Simulation summary

## lutetium orthoniobate (LuNbO4) in No. 13, interstitial hydrogen (H_i), in the growth that favours it most
r2SCAN with HSE06 band edges results
formation energy at the VBM for charge state +1: -1.79 eV
formation energy at the VBM for charge state 0: 2.25 eV
formation energy at the VBM for charge state -1: 6.01 eV

## Sc-Hf-Ir compound Sc3HfIr4 in No. 123
r²SCAN results
theoretical density: 13.33 g/cm³
energy above the convex hull of competing phases: 16 meV atom⁻¹
E_coh: 6.96 eV per atom
DOS(EF): 0.28 per eV per atom

## potassium nickel cobalt oxide (KNi2CoO6) in No. 12
r2SCAN+U results
calculated electronic band gap: 1.87 eV

## Cu2HgI2Cl2 in No. 3
r2SCAN+rVV10 results
enthalpy of formation: -0.46 eV per atom

## Ra3Fe2CmO9 in No. 164
r2SCAN+U shifted to the HSE06 gap results
calculated energy difference ΔE (absorption onset minus band gap): 0.29 eV
direct optical absorption onset E_onset at 10 μm⁻¹: 1.54 eV
589 nm absorption coefficient due to k-conserving transitions: 27 per μm
photovoltaic efficiency limit of a 0.5 μm film from direct optical transitions: 25.6 %

## Bi3InSn2Se8 in C2/m, holes
HSE06 + SOC results
thermopower S with 1e+18 carriers/cm³ at 300 K: -68 μV K⁻¹
thermopower S with 1e+19 carriers/cm³ at 300 K: 229 μV K⁻¹
thermopower S with 1e+20 carriers/cm³ at 300 K: 139 μV K⁻¹
thermopower S with 1e+21 carriers/cm³ at 300 K: 29 μV K⁻¹

## copper tantalum telluride (CuTa2Te4) in No. 6
r²SCAN results
D(EF): 0.42 per eV per atom

## amorphous Ta48Hf40Si12 oxide
r2SCAN+rVV10 results
remark: a learned potential made the glass
density (d): 7.478 g/cm³
Young's modulus E: 100.713 GPa
avg. CN of cations: 5.732
average bond length: 1.995 Å
formation energy per atom (E_form): -3.263 eV per atom

## lanthanum ruthenium iodide (La3RuI3) in No. 11, hole-type charge carriers
r2SCAN + SOC results
remark: The undoped crystal's own electrons and holes change the coefficient by 10 μV/K or more up to 10²⁰ per cm³ at 300 K, up to 10²⁰ at 600 K and up to 10²¹ at 900 K, and the second set's often at heavier doping and lower temperature too. Those values hang on the overlap, and on giving electrons and holes the same relaxation time. r2SCAN can close a real gap. HSE06 gives these bands a gap of 0.14 eV
thermopower S with 1e+18 carriers/cm³ at 900 K: 27 μV K⁻¹
thermopower S with 1e+19 carriers/cm³ at 900 K: 28 μV K⁻¹
thermopower S with 1e+20 carriers/cm³ at 900 K: 35 μV K⁻¹
thermopower S with 1e+21 carriers/cm³ at 900 K: 54 μV K⁻¹

## niobium selenide (NbSe5) in No. 63
vdW-DF3-opt2 results
theoretical density: 5.50 g/cm³
energy above the convex hull of competing phases: 49 meV atom⁻¹
DOS(EF): 0.28 per eV per atom

## Si0.40625Ge0.59375/Si0.65625Ge0.34375 interface on Si0.75Ge0.25(001)
HSE06 + SOC results
ΔEc (Si0.65625Ge0.34375 relative to Si0.40625Ge0.59375): -0.095 eV
ΔEv (Si0.40625Ge0.59375 relative to Si0.65625Ge0.34375): 0.257 eV
calculated bandgap of Si0.40625Ge0.59375: 0.834 eV
calculated bandgap of Si0.65625Ge0.34375: 0.996 eV

## GaTiF6 in P-1
r2SCAN+U results
elastic stiffness C11: 64.7 GPa
elastic stiffness C12: -20.3 GPa
elastic stiffness C13: 25.0 GPa
elastic stiffness C22: 69.4 GPa
elastic stiffness C23: 34.3 GPa
elastic stiffness C33: 112 GPa

## HgCN2 in P21/c, (001) surface, ending in N over N and C, from the bulk band edges
HSE results
valence band maximum below the vacuum level: 5.70 eV

## Cs-Au-Bi compound Cs5AuBi2 in No. 166
r2SCAN+rVV10 results
nearest-neighbour Au–Bi distance: 2.73 Å
nearest-neighbour Cs–Au distance: 3.82 Å
nearest-neighbour Cs–Bi distance: 3.83 Å
nearest-neighbour Cs–Cs distance: 4.03 Å

## PtI3 in C2/c
r2SCAN+rVV10 results
conduction-band effective mass: 0.41 m_e

## Ca2U2O7 in P-1
HSE results
calculated electronic band gap: 2.82 eV